r²SCAN gives the (20-1) surface of SrCa2N2 (C2/m) a surface energy of 0.56 J/m². r2SCAN+rVV10 gives the (20-21) surface of K5CuAs2 (P63/mmc) a surface energy of 0.35 J/m². r²SCAN predicts that a (131)-oriented Ti4GaN2 surface (Cmcm) has a surface energy of 2.13 J/m². PBEsol gives a (0001)-oriented YGaAl surface (P63/mmc) a surface energy of 1.39 J/m². r2SCAN+rVV10 predicts that a (100)-oriented AgCu2VTe4 surface (P-42m) has a surface energy of 0.53 J/m². r²SCAN gives a (111)-oriented MnSc2S4 surface (Fd-3m) (half a layer of Sc termination above Mn and 3 S) a surface energy of 0.87 J/m². HSE06 predicts that a (110)-oriented Fe2Al surface (I41/amd) (3.8 Å thin film) (remark: doubtful: it includes the strain energy of another functional's geometry) has a surface energy of 1.98 J/m². r²SCAN gives a (110)-oriented SiSe2 surface (Pna21) a surface energy of 0.49 J/m². r²SCAN gives the (100) surface of V2S5 (Fdd2) a surface energy of 0.27 J/m². r²SCAN predicts that the (0001) surface of BiCuS2 (P3m1) (remark: may be polar) has a surface energy of 0.29 J/m². r²SCAN predicts that a (110)-oriented Ba2YBiO6 surface (C2/m) has a surface energy of 1.04 J/m². r²SCAN predicts that a (10-11)-oriented Ba3LaIrO6 surface (R-3c) (half a layer of Ir termination above O) has a surface energy of 1.06 J/m². HSE06 gives a (001)-oriented Ca3TaN3 surface (Cmcm) (7.6 Å thin film) a surface energy of 0.82 J/m². r²SCAN gives a (101)-oriented orthorhombic BiCrO3 surface a surface energy of 1.18 J/m². r²SCAN predicts that the (111) surface of Ba2Pt3O8 (C2/m) (ending in O over PtO) has a surface energy of 0.98 J/m². LDA gives the (100) surface of ZrIn2Al (I4/mmm) (8.2 Å film) (remark: doubtful: it includes the strain energy of another functional's geometry) a surface energy of 1.61 J/m². r²SCAN gives a (11-20)-oriented Ti3PtN surface (R-3c) a surface energy of 2.34 J/m². r2SCAN+rVV10 predicts that a (112)-oriented KNa2CuO2 surface (I4mm) (remark: may be polar) has a surface energy of 0.70 J/m². r²SCAN gives a (101)-oriented Ti4InN surface (C2/m) a surface energy of 1.81 J/m². r²SCAN predicts that the (201) surface of In2P3N7 (P-421m) has a surface energy of 1.51 J/m². r²SCAN predicts that a (103)-oriented U2O2Te surface (I4/mmm) (O termination above U) has a surface energy of 0.68 J/m². r2SCAN+rVV10 predicts that the (101) surface of Cu2GeTeS2 (Imm2) (remark: may be polar) has a surface energy of 0.52 J/m². HSE06 gives a (100)-oriented BaAuIn2Si surface (I4mm) (4.6 Å thin film) (remark: doubtful: it includes the strain energy of another functional's geometry) a surface energy of 0.68 J/m². HSE06 gives a (001)-oriented pseudobrookite-type FeTi2O5 surface (5.0 Å thin film) a surface energy of 1.24 J/m².